| Crystal | Space group | Method | Result |
|---|---|---|---|
| Zr2Sn2GeC3 | Cmm2 | GGA-PBE | cell volume 309.7 Å³; number of formula units Z 2; volume per atom 19.35 Å³ |
| MnOV3 | P4/mmm, #123 | r²SCAN | cell volume (5 atoms) 63.75 Å³ |
| CaBeZn2O4 | I-42m | GGA-PBEsol | cell volume (16 atoms) 171.1 Å³ |
| Ag3Pd | Pm-3m, #221 | MACE-MPA-0 (machine-learned potential) | cell volume 68.96 Å³; number of formula units Z 1 |
| NbBr5 | P-1 | rev-vdW-DF2 | cell volume 368.4 Å³; number of atoms in the cell 12 |
| cadmoselite (cadmium(II) selenide) | - | r²SCAN | cell volume 115.7 Å³; number of atoms in the cell 4 |
| C19F5Tl | P3, #143 | r2SCAN+rVV10 | cell volume 270.5 Å³; number of formula units Z 1 |
| AuInS2 | C2/m, #12 | MACE-MPA-0 (machine-learned potential) | cell volume (8 atoms) 170.6 Å³ |
| AgCuSe2 | C2/m, #12 | r2SCAN+rVV10 | cell volume (Z = 2) 159.4 Å³ |
| Cu3NbO4 | I23, #197 | r²SCAN | cell volume 848.6 Å³; number of atoms in the cell 64 |
| Ge3InN5 | P2_1, #4 | r²SCAN | cell volume (36 atoms) 464.0 Å³; volume per atom 12.89 Å³ |
| SiY2Zn5 | Cmcm, #63 | r2SCAN+rVV10 | cell volume (32 atoms) 571.2 Å³ |